Within vdW-DF-C09, SrLa₂Al₂ (space group Cmmm) is found to have a unit cell volume of 324.2 Å³ and a number of atoms in the cell of 10.

Within MS-PBEl, Y₂SbSe (space group C2/m) is found to have a unit cell volume of 215.7 Å³ and a number of formula units Z of 2.

NaO2Br (space group C2/c) was studied in PBEsol, where its unit cell volume equals 247.4 Å³ and its number of formula units Z equals 4.

Within PBEsol, Hf₂GeSiO₈ (space group I-4m2) is found to have a unit cell volume of 268.5 Å³ and a number of atoms in the cell of 24.